DFT results

TlAlTiGeO6 [C2] by r2SCAN → energy of formation -2.4 eV per atom
Zr3SnO8 [I-42m, #121] by HSE06 → energy of formation -3.1 eV per atom